HSE06 with spin–orbit coupling predicts that p-type carriers in Bi2Ge3O9 [P63/m] has a (S²σ/τ)_max at T = 600 K of 14 ×10¹⁰ W/(m K² s) and a (S²σ/τ)_max at T = 900 K of 21 ×10¹⁰ W/(m K² s).
r2SCAN predicts that VRu3Ir [P21/m] has an ωp of 4.02 eV, an rms Fermi velocity ⟨v_F²⟩^(1/2) of 3.25 ×10⁵ m/s, a product of resistivity and mean free path of 11.0 ×10⁻¹⁶ Ω m², a min. plasma freq. of 3.43 eV, a plasma frequency along the direction where it is highest of 4.76 eV and a product of resistivity and electron mean free path along the most favourable axis of 8.08 ×10⁻¹⁶ Ω m².
SOGGA11 gives Sr6STeSe4 [C2/m] (remark: doubtful) an electron effective mass of 0.38 m_0.
r²SCAN with HSE06 band edges predicts that a calcium-on-germanium antisite (Ca(Ge)) in CaGe2O5 [P-1] (at (0, 0, 0) on Wyckoff site 1a, growth optimized to form this defect) has a midgap formation energy of 3.51 eV.
r2SCAN gives the (011) surface plane of La2Ru [Pnma] a γ_surf of 0.8 J/m^2.
r²SCAN-L gives CaPd2Au4 [I4/mmm] an E_f of -0.4 eV/atom.
r²SCAN with spin–orbit coupling predicts that Rb3Bi(PO4)2 [P-3m1] has a valence-band spin splitting of 0.00 meV, a linear-in-k valence-band spin-splitting parameter of 0.00 eV Å, a SOC-induced conduction-band spin splitting of 0.00 meV and a SOC-induced spin-splitting parameter α (conduction band) of 0.00 eV Å.
PBEsol predicts that Ba2ZrTiO6 [Fm-3m] has an average electronic part of the relative permittivity of 5.675, a static refractive index n(0) averaged over directions of 2.382 and an optical anisotropy Δn (ne − no) of 0.000.
r²SCAN+rVV10 predicts that BaGdCuTe3 [Cmcm] (at 600 K) has a median group velocity of heat-carrying phonons along the direction of lowest thermal conductivity of 1.4 km/s and a median phonon scattering time for heat-carrying modes in the direction of poorest heat conduction of 11 ps.
r2SCAN predicts that Ru2HfIn [P4/mmm] has a Fermi-level DOS projected onto Ru 4d orbitals (per eV per Ru atom) of 0.64, a Fermi-level DOS projected onto Hf 5d orbitals (per eV per Hf atom) of 0.34, a Fermi-level DOS projected onto In 5s orbitals (per eV per In atom) of 0.025 and a Fermi-level DOS projected onto In 5p orbitals (per eV per In atom) of 0.34.
r²SCAN+rVV10 gives Cs2CuNbS4 [Fddd] an average net Bader charge per Cs atom of 0.83 e, an average net Bader charge per Cu atom of 0.46 e, an average net Bader charge per Nb atom of 1.86 e and an average net Bader charge per S atom of -1.00 e.
r2SCAN gives the (100) surface plane of Nd2CdGe2 [P4/mbm] (terminated by a half-occupied layer of Cd, with Ge beneath) a work function of 3.8 eV.
r²SCAN with spin–orbit coupling predicts that n-type carriers in Cs3AlGe2O7 [C2/c] has a (S²σ/τ)_max at T = 300 K of 2.7 ×10¹⁰ W/(m K² s), a (S²σ/τ)_max at T = 600 K of 7.4 ×10¹⁰ W/(m K² s) and a (S²σ/τ)_max at T = 900 K of 13 ×10¹⁰ W/(m K² s).
r²SCAN+rVV10 gives P-4m2 InGaAs2(100) [zincblende (110)] on P63/mmc CaIn2P2(10-10) a work of interfacial separation of 0.376 J/m^2, a minimum interfacial distance of 2.70 Å and an interfacial dipole of 0.346 eV.
HSE06 predicts that Ni2Ga2Sn [P-3m1] has a lowest ω_opt(Γ) (< 0 if imaginary) of 95.66 cm⁻¹.
HSE06 with spin–orbit coupling gives p-type carriers in Cu3TaSe3S [R3m] a (S²σ/τ)_max at T = 300 K of 12 ×10¹⁰ W/(m K² s), a (S²σ/τ)_max at T = 600 K of 35 ×10¹⁰ W/(m K² s) and a (S²σ/τ)_max at T = 900 K of 52 ×10¹⁰ W/(m K² s).
HSEsol predicts that silver(I) tungstate [Pnn2] has a volume of 14 Å^3/atom.
r²SCAN with HSE06 band edges predicts that a molybdenum atom occupying a vanadium lattice site (Mo(V)) in strontium metavanadate [C2/m] (remark: The perfect crystal gains by a distortion that a defect or a carrier set off in another calculation, so it is probably unstable at 0 K, and these numbers are for the undistorted form) has a (+1/0) defect level above the top of the valence band of 3.15 eV.
r2SCAN gives Zr2FeNiSb2 [R3m] (at 600 kelvin) a phonon frequency below which 50% of the heat is carried for a grain size of 100 nm of 108 cm⁻¹ and a phonon frequency below which 90% of the heat is carried for a grain size of 100 nm of 168 cm⁻¹.
r2SCAN predicts that LaMg4Ga2 [P42/mnm] has a ħω_p (intraband, unscreened) of 3.67 eV, a lowest plasmon excitation energy of 12.09 eV, a plasmonic FOM (−Re ε/Im ε) at 633 nm of 0.49, a solar absorptance of an opaque sample of 36 %, a T_vis of a 10 nm film of 22 % and a spectral width of the indefinite-permittivity range of 0.00 eV.
r2SCAN gives Hf3TaFe4 [P4/mmm] a shear modulus G of 80.7 GPa, a Young's modulus of elasticity of 209 GPa, a Poisson's ratio of 0.30, a density of 12.9 g cm⁻³, an incompressibility K of 171 GPa and an elastic anisotropy index Aᵁ of 0.39.
r²SCAN+rVV10 predicts that La5CuBi3 [P63/mcm] has a net μ_spin (SOC) of 2.49 μB per formula unit.
r2SCAN gives β-trilithium arsenate (remark: signs depend on the cell's orientation) a d15 of 5.1 pC/N, a d24 of 6.0 pC/N, a d31 of 3.7 pC/N, a d32 of 3.3 pC/N and a d33 of -7.6 pC/N.
r2SCAN predicts that CdZnGe2P4 [I-4] has a density of 4.38 g cm⁻³, a decomposition energy ΔEd (compound minus competing phases) of 12 meV per atom and a cohesive energy of the solid of 3.20 eV/atom.